First-principles data

With r²SCAN, harmonic, at constant volume, we obtain for beta-tellurium trioxide (TeO3) a lattice specific heat at 298 K in the harmonic approximation (r2SCAN) of 70.8 J/(mol K).

With r²SCAN, harmonic, at constant volume, we obtain for Sc2RhSi2 (P4/mbm) a lattice specific heat at 298 K in the harmonic approximation (r2SCAN) of 110.0 J/(mol K).

Calculations on fluorite-type scandium dihydride (ScH2) (Fm-3m) with r²SCAN, harmonic, at constant volume yield a lattice specific heat at 298 K in the harmonic approximation (r2SCAN) of 29.7 J/(mol K).

With r²SCAN, harmonic, at constant volume, we obtain for CoMnO4 (Cmmm) a lattice specific heat at 298 K in the harmonic approximation (r2SCAN) of 101.4 J/(mol K).

As measured, NbO (Pm-3m) has a heat capacity of 9.86 cal/(mol K) (298 K). With r²SCAN, harmonic, at constant volume, we obtain for niobium monoxide (NbO) (Pm-3m) a lattice specific heat at 298 K in the harmonic approximation (r2SCAN) of 40.0 J/(mol K).

Calculations on SrPd3Zn2 (P6/mmm) (at: L) with r²SCAN, harmonic, at constant volume yield a lattice specific heat at 298 K in the harmonic approximation (r2SCAN) of 144.0 J/(mol K).

Calculations on Co2NiBe2B (P-3m1) with r²SCAN, harmonic, at constant volume yield a lattice specific heat at 298 K in the harmonic approximation (r2SCAN) of 114.0 J/(mol K).

Calculations on RbScF4 (Cmc21) with r²SCAN+rVV10, harmonic, at constant volume yield a lattice specific heat at 298 K in the harmonic approximation (r2SCAN) of 129.6 J/(mol K).

Calculations on Tl2MgBr2Cl2 (I4/mmm) with r²SCAN+rVV10, harmonic, at constant volume yield a lattice specific heat at 298 K in the harmonic approximation (r2SCAN) of 168.0 J/(mol K).

Calculations on Sr4PtO6 (R-3c) (element: Sr) with r²SCAN, harmonic, at constant volume yield a lattice specific heat at 298 K in the harmonic approximation (r2SCAN) of 230 J/(mol K).

Calculations on IrPSe (P213) with r²SCAN+rVV10, harmonic, at constant volume yield a lattice specific heat at 298 K in the harmonic approximation (r2SCAN) of 64.8 J/(mol K).

Calculations on cubic Laves phase CaRh2 with r²SCAN+rVV10, harmonic, at constant volume yield a lattice specific heat at 298 K in the harmonic approximation (r2SCAN) of 71.1 J/(mol K).